Computed values

1. Sc₃Cu₂Zn₇ (R3̄m): r2SCAN 11 component of the elastic stiffness tensor in Voigt notation 166 GPa, 12 component of the elastic stiffness tensor in Voigt notation 65.3 GPa, 13 component of the elastic stiffness tensor in Voigt notation 63.7 GPa, 33 component of the elastic stiffness tensor in Voigt notation 190 GPa, 44 component of the elastic stiffness tensor in Voigt notation 53.4 GPa, 14 component of the elastic stiffness tensor in Voigt notation 1.2 GPa
2. LaHf₄N₆ (Cmcm): HSE06 computed energy band gap 0.00 eV